Simulation summary

When Hg₄CdS₃Se₂ in I4mm is calculated with vdW-DF-cx, the unit cell volume is 423.5 Å³, the number of formula units Z is 2 and the volume per atom is 21.17 Å³. When chalcopyrite magnesium silicon nitride is calculated with WC, the unit cell volume is 170.7 Å³ and the number of formula units Z is 4. We ran r²SCAN on Ba₃Mg₂Cu₂Bi₄ in P-3m1 and found that its unit-cell volume is 355.4 Å³ and its number of formula units Z is 1. When Cs₂NaSbCl₆ double perovskite is calculated with rev-vdW-DF2, the volume of the conventional unit cell (Z = 4) is 1240 Å³ and the volume per atom is 31.00 Å³. We ran PET-OMAD-S (machine-learned potential) on Ti3TaAl8 in Cm and found that its cell volume is 374.3 Å³ and its number of atoms in the cell is 24. When CuInSiTe₄ in I-4 is calculated with HSE06, the unit-cell volume (14 atoms) is 446.3 Å³. We ran HISS on CaIr₂SiP in I4mm and found that its cell volume (Z = 2) is 158.4 Å³. We ran PET-OMAD-S (machine-learned potential) on ruthenium dinitride (RuN₂) in Pnnm and found that its conventional cell volume is 52.70 Å³ and its number of formula units Z is 2. We ran HSEsol on LiMg₁₆Zn₁₅Te₃₁F in Cm and found that its cell volume V is 3912 Å³ and its number of atoms in the cell is 128. We ran PBE on HfZrTi2O8 in I-4 and found that its conventional cell volume is 261.9 Å³, its number of formula units Z is 2 and its volume per atom is 10.91 Å³. We ran HSE06 on Cs3Bi2Cl6F3 in P-3m1 and found that its cell volume V (Z = 1) is 429.4 Å³. We ran SevenNet-l3i5 (machine-learned potential) on ZrPtZnIn in F-43m and found that its unit-cell volume (Z = 4) is 290.5 Å³. We ran PBEsol on Sr₃Al₂As₄ in C2/m and found that its volume of the unit cell is 464.4 Å³ and its number of formula units Z is 2. When α-osmium tetraphosphide is calculated with r²SCAN, the cell volume V is 155.2 Å³ and the number of formula units Z is 2. We ran PBEsol on L12 Fe₃Ga in Pm-3m and found that its unit-cell volume (4 atoms) is 46.58 Å³ and its volume per atom is 11.65 Å³. When GdCoNi₃B in P6/mmm is calculated with r²SCAN, the unit cell volume is 149.5 Å³, the number of formula units Z is 2 and the volume per atom is 12.46 Å³. When CrMnPt₆ in P4/mmm is calculated with SevenNet-0 (machine-learned potential), the unit-cell volume is 122.1 Å³, the number of atoms in the cell is 8 and the volume per atom is 15.26 Å³. When BaPtSnGe2 in I4mm is calculated with MACE-MPA-0 (machine-learned potential), the unit cell volume (10 atoms) is 241.1 Å³. When Li₇Ag₂N₃ in R-3m is calculated with PBE, the cell volume V (hexagonal axes, Z = 3) is 425.2 Å³. When Pb₅SnZnTe₇ in R3m is calculated with GFN1-xTB (tight binding), the unit cell volume (hexagonal axes) is 1202 Å³ and the number of formula units Z is 3. When Ba7Ta6S21 in C2/c is calculated with r²SCAN, the volume of the conventional unit cell (136 atoms) is 3344 Å³ and the volume per atom is 24.59 Å³. We ran CHGNet 0.3.0 (machine-learned potential) on FeCoPdNi in Pmmm and found that its unit cell volume is 49.08 Å³ and its number of formula units Z is 1. We ran vdW-DF3-opt2 on scacchite (manganous chloride) in R-3m and found that its cell volume V (hexagonal axes, Z = 3) is 199.1 Å³ and its volume per atom is 22.12 Å³. When Li₂TiGe₂B₂O₁₀ in C2 is calculated with r²SCAN, the conventional cell volume is 765.0 Å³ and the number of atoms in the cell is 68. We ran r²SCAN on nickel monosilicide (NiSi) in Pmmn and found that its conventional cell volume (4 atoms) is 45.28 Å³ and its volume per atom is 11.32 Å³. When Ag₄TeO₅ in C2/c is calculated with r²SCAN, the unit-cell volume (Z = 8) is 1095 Å³. When γ-titanium monohydride in P4₂/mmc is calculated with SevenNet-l3i5 (machine-learned potential), the cell volume (4 atoms) is 39.85 Å³ and the volume per atom is 9.963 Å³. We ran PBE on YScV₂O₆ in P-3m1 and found that its unit-cell volume is 120.0 Å³ and its number of atoms in the cell is 10. When Co3BeGe2 in Amm2 is calculated with r²SCAN, the cell volume (12 atoms) is 154.7 Å³. We ran r²SCAN on Mg₂Al₂MnS₆ in C2/m and found that its cell volume is 393.1 Å³ and its number of formula units Z is 2. We ran revTPSS on rock-salt zirconium(III) nitride and found that its volume of the unit cell is 96.27 Å³ and its number of atoms in the cell is 8. We ran r2SCAN+U on AgMo₂O₇ in P-42₁m and found that its unit-cell volume (Z = 2) is 376.6 Å³.